* AsInTe3 in P21/m: r2SCAN+rVV10 K0 32 GPa
* AsGaRu2 in P21: r2SCAN meta-GGA K0 177 GPa
* C10H12CoNO7P in P-1: r2SCAN+rVV10 K0 28 GPa
* Cd6SSe5 in P31m: GGA-PBEsol K0 54 GPa
* ordered Hf0.75Ti0.25N in R-3m: r2SCAN meta-GGA K0 277 GPa
* Ca2O4V in P21/c: r2SCAN+U K0 97 GPa
* ordered Ba0.5Sr0.5Au in P4/mmm: r2SCAN meta-GGA K0 40 GPa
* Ir3MoSc4 in I4/mmm: PET-OMat-S (machine-learned potential) K0 144 GPa
* As2PoSnZn2 in P3m1: r2SCAN+rVV10 K0 55 GPa
* RuSSb in P21: PET-OMAD-S (machine-learned potential) K0 136 GPa
* Sc4HfAl2 in R-3m: r2SCAN meta-GGA K0 72 GPa
* HNi3Sc in Pm-3m: r2SCAN meta-GGA K0 172 GPa
* Cu2VZn3 in P4/mmm: r2SCAN meta-GGA K0 129 GPa
* Co2CrO24P6V3 in P1: r2SCAN+U K0 151 GPa
* C4H10O6Zn in C2/c: r2SCAN+rVV10 K0 19 GPa
* BaCd2 in Imma: r2SCAN meta-GGA K0 30 GPa
* HgLi2S2Se2Si in Ama2: PET-OMat-S (machine-learned potential) K0 34 GPa
* Cu4Ni3Zn in C2/m: r2SCAN meta-GGA K0 179 GPa
* SbSc2Te in P4/mmm: GGA-PBEsol K0 72 GPa
* CCuRh2Y in P4/mmm: GGA-PBEsol K0 189 GPa
* Br6Rb2U in P21/c: r2SCAN+U K0 7 GPa
* ScAu4In in Cmmm: GGA-PBEsol K0 136 GPa
* C2N2TiW3 in P3m1: PET-OMat-S (machine-learned potential) K0 327 GPa
* As8Te9 in R-3m: r2SCAN+rVV10 K0 38 GPa
* NaCuAl2Te4 in C2/m: r2SCAN meta-GGA K0 23 GPa
* Y2ZnSe in Cmcm: r2SCAN meta-GGA K0 74 GPa
* TaTi2W2 in I4/mmm: MACE-MPA-0 (machine-learned potential) K0 120 GPa
* MgRuGa in I4mm: r2SCAN meta-GGA K0 96 GPa
* Li in Fm-3m: MEAM (force field) K0 13 GPa; vs measured: Li (Im-3m): bulk modulus 11.8 GPa (298 K, isothermal)
* GaSe2Y3 in C2/m: r2SCAN meta-GGA K0 68 GPa
* Co2NiPt in P4/mmm: HISS K0 154 GPa
* Sr2AgAu3Ge4 in P-4m2: r2SCAN meta-GGA K0 78 GPa